Calculated properties

- Nb₆AlBi (Pm-3, no. 200): PBEsol unit cell volume 143.1 Å³, number of atoms in the cell 8
- Y3Cu5 (Cmcm): r2SCAN unit cell volume (32 atoms) 600.0 Å³
- BaPd₂Zn₂ (Fmmm, no. 69): r2SCAN unit cell volume 418.3 Å³, number of atoms in the cell 20
- YGa3O6 (R3): r²SCAN+D3(BJ)-ATM unit cell volume (hexagonal axes) 317.0 Å³, number of atoms in the cell 30
- Rb₄AuI₂Cl (P-1, no. 2): r2SCAN unit cell volume 722.7 Å³, number of atoms in the cell 16
- MgZn₄S₃Te₂ (R3m, no. 160): PBEsol unit cell volume (hexagonal axes) 698.6 Å³, number of formula units Z 3, volume per atom 23.29 Å³
- monoclinic indium tantalate: r²SCAN+rVV10 unit cell volume (Z = 2) 143.9 Å³, volume per atom 11.99 Å³
- KIrGe (P4/nmm, no. 129): r2SCAN unit cell volume (6 atoms) 144.5 Å³
- PtCoNi₆ (P4/mmm, no. 123): PBEsol unit cell volume 88.40 Å³, number of atoms in the cell 8, volume per atom 11.05 Å³
- KAgFeCl₅ (C2/c, no. 15): r²SCAN+U+rVV10 unit cell volume (32 atoms) 871.4 Å³, volume per atom 27.23 Å³
- Tb₂Ni₂In (Cmmm, no. 65): r2SCAN unit cell volume 203.0 Å³, number of formula units Z 2, volume per atom 20.30 Å³
- CsCl-type ScRu: RPBE unit cell volume (2 atoms) 33.96 Å³
- LiMgSc₅V₂N₈ (P2/m, no. 10): r2SCAN unit cell volume (34 atoms) 356.3 Å³, volume per atom 10.48 Å³
- lead sesquioxide (Pb₂O₃) (R-3, no. 148): r2SCAN (remark: doubtful: it relaxed to a cell whose proportions differ from the given one's by over 8%) unit cell volume (hexagonal axes, Z = 6) 534.8 Å³
- Na₂Ba₂W₃O₁₂ (P1, no. 1): r2SCAN unit cell volume (19 atoms) 346.2 Å³, volume per atom 18.22 Å³
- Gd2Re3Al2B4 (C2/c): PBE+U unit cell volume (Z = 4) 630.5 Å³
- D022-scandium trialuminide: r2SCAN unit cell volume (Z = 2) 140.6 Å³
- Ru₃Rh (Pm-3m, no. 221): r2SCAN unit cell volume 54.27 Å³, number of atoms in the cell 4, volume per atom 13.57 Å³
- cadmium pyroniobate (Cd₂Nb₂O₇) (C2/m, no. 12): PBEsol unit cell volume 337.6 Å³, number of formula units Z 2, volume per atom 15.35 Å³
- infinite-layer NdNiO₂: PBEsol unit cell volume 47.43 Å³, number of atoms in the cell 4
- Zr4BiAs2P (P-6m2): r2SCAN unit cell volume 171.0 Å³, number of formula units Z 1, volume per atom 21.37 Å³
- V₃Au₂ (I4/mmm, no. 139): r²SCAN+SOC unit cell volume 147.8 Å³, number of formula units Z 2, volume per atom 14.78 Å³
- CaMgTe₄ (P2₁/c, no. 14): PBEsol unit cell volume (Z = 2) 389.5 Å³, volume per atom 32.46 Å³
- Li₄UO₅ (I4/m, no. 87): PBEsol unit cell volume 197.0 Å³, number of atoms in the cell 20
- TlOCN (Ima2): r2SCAN unit cell volume 283.7 Å³, number of atoms in the cell 16, volume per atom 17.73 Å³
- In₃Ga₃N₄As₂ (P3m1, no. 156): LDA unit cell volume 198.8 Å³, number of formula units Z 1
- Ag₅Br₇ (P-1, no. 2): r²SCAN+rVV10 unit cell volume (12 atoms) 301.8 Å³
- SrN₆ (Fddd, no. 70): r2SCAN unit cell volume 834.6 Å³, number of atoms in the cell 56, volume per atom 14.90 Å³
- CaZn₄SeTe₄ (Imm2, no. 44): r2SCAN unit cell volume (20 atoms) 598.5 Å³
- Na₂MnSe₃ (C2/m, no. 12): r²SCAN+rVV10 unit cell volume (24 atoms) 517.2 Å³
- Mn5V(PO4)6 (P1): r²SCAN+U unit cell volume (Z = 1) 434.5 Å³, volume per atom 12.07 Å³
- Hg₆S₄SeTe (P3m1, no. 156): PBEsol unit cell volume 330.3 Å³, number of formula units Z 1